1. ZrPd2Pt (space group Cmcm), (110) slab: DFT-r2SCAN surface energy per unit area 1.79 J m-2